Electron carriers in CuDyOSe (P4/nmm, tetragonal) was studied in r2SCAN+SOC, where its S at carrier concentration 1e+18 cm⁻³ and T = 600 K equals -418 uV/K, its S at carrier concentration 1e+19 cm⁻³ and T = 600 K equals -228 uV/K and its S at carrier concentration 1e+20 cm⁻³ and T = 600 K equals -84 uV/K.
Co2FeTi8 (C2/m, monoclinic) was studied in DFT (r2SCAN), where its ε_2^inter(0.5 eV) equals 57, its ε_2^inter(0.75 eV) equals 38, its ε_2^inter(1 eV) equals 38, its ε_2^inter(1.25 eV) equals 36, its ε_2^inter(1.5 eV) equals 33 and its ε_2^inter(2 eV) equals 28.